Calculated properties

cubic Ba2RuH6 (#225) | optB88-vdW | conventional cell volume: 519.3 Å³ | number of formula units Z: 4
Cr2TeO6 (P42/mnm) | hybrid DFT (HSE06) | conventional cell volume: 185.9 Å³ | number of atoms in the cell: 18